{"formula": "orthorhombic CdZnMnTe3", "sg": "Imm2", "case": "(100) surface plane", "xc": "r2SCAN+rVV10", "surface energy [J/m2]": 0.4}
{"formula": "orthorhombic Sr2MgCu2", "sg": "Immm", "xc": "r²SCAN", "bulk modulus [GPa]": 33}
{"formula": "crystalline MoVN2–HfO2 interface, interfacial oxygen 4.5 nm⁻²", "xc": "r²SCAN", "remark": "a learned potential made the glass; this method failed its lab check", "effective work function [eV]": 5.236}
{"formula": "orthorhombic Ca2Al2In", "sg": "Immm", "xc": "PBEsol", "lowest optical phonon at the zone centre (negative if imaginary) [cm⁻¹]": 45.93, "electron-phonon coupling constant λ": 0.646, "electrons' mean free path at 300 K [nm]": 5.013}